DFT results

Crystal	Space group	Theory	Result
Mg2MnO2(BO3)	Pbam	r2SCAN+U	3d orbital population per Mn atom (occupied states) 4.9; centroid of the occupied Mn 3d PDOS (E_VBM = 0) -3.80 eV; 2p orbital population per B atom (occupied states) 1.0; centroid of the occupied B 2p PDOS (E_VBM = 0) -5.50 eV; 2p orbital population per O atom (occupied states) 5.2; centroid of the occupied O 2p PDOS (E_VBM = 0) -3.77 eV
Ca3Ag2Ga2	Pbcm	DFT (r2SCAN)	4d orbital population per Ag atom (occupied states) 9.8; Ag 4d-band center vs. EF (occupied states) -5.32 eV; 4s orbital population per Ga atom (occupied states) 1.6; Ga 4s-band center vs. EF (occupied states) -6.15 eV; 4p orbital population per Ga atom (occupied states) 3.3; Ga 4p-band center vs. EF (occupied states) -1.66 eV
Na2MgNiF6	P21/c	r2SCAN+U	3d orbital population per Ni atom (occupied states) 8.1; centroid of the occupied Ni 3d PDOS (E_VBM = 0) -1.38 eV; 2p orbital population per F atom (occupied states) 5.8; centroid of the occupied F 2p PDOS (E_VBM = 0) -2.61 eV
ScCuSi2	Cmcm	DFT (r2SCAN)	3d orbital population per Sc atom (occupied states) 2.0; Sc 3d-band center vs. EF (occupied states) -2.54 eV; 3d orbital population per Cu atom (occupied states) 9.7; Cu 3d-band center vs. EF (occupied states) -4.41 eV; 3p orbital population per Si atom (occupied states) 3.2; Si 3p-band center vs. EF (occupied states) -4.60 eV
Ti6IrZn	Pm-3	DFT (r2SCAN)	3d orbital population per Ti atom (occupied states) 3.0; Ti 3d-band center vs. EF (occupied states) -1.39 eV; 5d orbital population per Ir atom (occupied states) 8.0; Ir 5d-band center vs. EF (occupied states) -3.17 eV; 3d orbital population per Zn atom (occupied states) 9.9; Zn 3d-band center vs. EF (occupied states) -7.11 eV
Y2MgPt4Ge3	P-4m2	DFT (r2SCAN)	4d orbital population per Y atom (occupied states) 2.0; Y 4d-band center vs. EF (occupied states) -2.79 eV; 5d orbital population per Pt atom (occupied states) 9.0; Pt 5d-band center vs. EF (occupied states) -3.96 eV; 4s orbital population per Ge atom (occupied states) 1.4; Ge 4s-band center vs. EF (occupied states) -9.51 eV
NiPd3Pt12	P4/mmm	DFT (r2SCAN)	3d orbital population per Ni atom (occupied states) 8.7; Ni 3d-band center vs. EF (occupied states) -2.16 eV; 4d orbital population per Pd atom (occupied states) 9.2; Pd 4d-band center vs. EF (occupied states) -2.86 eV; 5d orbital population per Pt atom (occupied states) 8.9; Pt 5d-band center vs. EF (occupied states) -3.38 eV
Tl2Sb2OF10	P2/c	DFT (r2SCAN)	5p orbital population per Sb atom (occupied states) 0.9; centroid of the occupied Sb 5p PDOS (E_VBM = 0) -4.69 eV; 2p orbital population per O atom (occupied states) 5.0; centroid of the occupied O 2p PDOS (E_VBM = 0) -1.68 eV; 2p orbital population per F atom (occupied states) 5.6; centroid of the occupied F 2p PDOS (E_VBM = 0) -2.72 eV
SrLaZn4	Pmmm	DFT (r2SCAN)	5d orbital population per La atom (occupied states) 2.8; La 5d-band center vs. EF (occupied states) -1.70 eV; 4f orbital population per La atom (occupied states) 0.2; La 4f-band center vs. EF (occupied states) -1.08 eV; 3d orbital population per Zn atom (occupied states) 10; Zn 3d-band center vs. EF (occupied states) -7.30 eV
Hf5Ge2Si2	Cmce	DFT (r2SCAN)	3p orbital population per Si atom (occupied states) 2.9; Si 3p-band center vs. EF (occupied states) -3.46 eV
Ca4CeTh3As8	R-3m	r2SCAN+rVV10	5d orbital population per Ce atom (occupied states) 2.2; 4f orbital population per Ce atom (occupied states) 1.0; centroid of the occupied Ce 4f PDOS (E_VBM = 0) -0.60 eV; 6d orbital population per Th atom (occupied states) 2.5; 5f orbital population per Th atom (occupied states) 0.5; centroid of the occupied Th 5f PDOS (E_VBM = 0) -0.91 eV
Al4SnTe7	Pmn21	r2SCAN+rVV10	5p orbital population per Te atom (occupied states) 4.4; centroid of the occupied Te 5p PDOS (E_VBM = 0) -2.35 eV
Cs3Pm3PaS8	R-3m	r2SCAN+rVV10	5p orbital population per Cs atom (occupied states) 6.0; centroid of the occupied Cs 5p PDOS (E_VBM = 0) -9.76 eV; 5d orbital population per Pm atom (occupied states) 1.7; 6d orbital population per Pa atom (occupied states) 2.4; 5f orbital population per Pa atom (occupied states) 1.8; centroid of the occupied Pa 5f PDOS (E_VBM = 0) -1.28 eV
C2H9N4O5P	P-1	r2SCAN+rVV10	2p orbital population per C atom (occupied states) 1.8; centroid of the occupied C 2p PDOS (E_VBM = 0) -6.02 eV; 1s orbital population per H atom (occupied states) 0.5; centroid of the occupied H 1s PDOS (E_VBM = 0) -7.39 eV; 3p orbital population per P atom (occupied states) 1.1; centroid of the occupied P 3p PDOS (E_VBM = 0) -5.31 eV
V12MoGe3	Pmmm	DFT (r2SCAN)	4p orbital population per Ge atom (occupied states) 3.3; Ge 4p-band center vs. EF (occupied states) -3.68 eV
YbMgGe	Pnma	DFT (r2SCAN)	4p orbital population per Ge atom (occupied states) 3.7; Ge 4p-band center vs. EF (occupied states) -2.44 eV
Cu4AuGa2	Immm	DFT (r2SCAN)	4p orbital population per Ga atom (occupied states) 2.5; Ga 4p-band center vs. EF (occupied states) -4.06 eV
Ba2AlGe	Amm2	DFT (r2SCAN)	4p orbital population per Ge atom (occupied states) 3.8; Ge 4p-band center vs. EF (occupied states) -1.71 eV
Cs3NdMo3O12	Pnma	DFT (r2SCAN)	5p orbital population per Cs atom (occupied states) 6.0; centroid of the occupied Cs 5p PDOS (E_VBM = 0) -5.95 eV; 5d orbital population per Nd atom (occupied states) 1.1; centroid of the occupied Nd 5d PDOS (E_VBM = 0) -2.77 eV; 4d orbital population per Mo atom (occupied states) 3.4; centroid of the occupied Mo 4d PDOS (E_VBM = 0) -3.38 eV
Na2BaU2O7	I4/mmm	r2SCAN+U	5p orbital population per Ba atom (occupied states) 5.9; centroid of the occupied Ba 5p PDOS (E_VBM = 0) -11.93 eV; 6d orbital population per U atom (occupied states) 1.6; centroid of the occupied U 6d PDOS (E_VBM = 0) -3.83 eV; 5f orbital population per U atom (occupied states) 2.6; centroid of the occupied U 5f PDOS (E_VBM = 0) -1.55 eV
Re3Te4Br	P-1	r2SCAN+rVV10	5d orbital population per Re atom (occupied states) 5.9; centroid of the occupied Re 5d PDOS (E_VBM = 0) -3.38 eV; 5s orbital population per Te atom (occupied states) 1.8; centroid of the occupied Te 5s PDOS (E_VBM = 0) -11.47 eV; 5p orbital population per Te atom (occupied states) 4.1; centroid of the occupied Te 5p PDOS (E_VBM = 0) -3.26 eV
CoNi2PdAl4	R-3m	DFT (r2SCAN)	3d orbital population per Co atom (occupied states) 8.0; Co 3d-band center vs. EF (occupied states) -2.24 eV; 3d orbital population per Ni atom (occupied states) 8.9; Ni 3d-band center vs. EF (occupied states) -2.35 eV; 4d orbital population per Pd atom (occupied states) 9.4; Pd 4d-band center vs. EF (occupied states) -4.57 eV
La5PdTe2	Pbam	r2SCAN+rVV10	5d orbital population per La atom (occupied states) 2.3; La 5d-band center vs. EF (occupied states) -1.81 eV; 4f orbital population per La atom (occupied states) 0.1; La 4f-band center vs. EF (occupied states) -1.71 eV; 4d orbital population per Pd atom (occupied states) 9.1; Pd 4d-band center vs. EF (occupied states) -3.75 eV
EuLu2Te4	P2/m	r2SCAN+rVV10	5s orbital population per Te atom (occupied states) 1.7; Te 5s-band center vs. EF (occupied states) -11.43 eV; 5p orbital population per Te atom (occupied states) 4.5; Te 5p-band center vs. EF (occupied states) -3.00 eV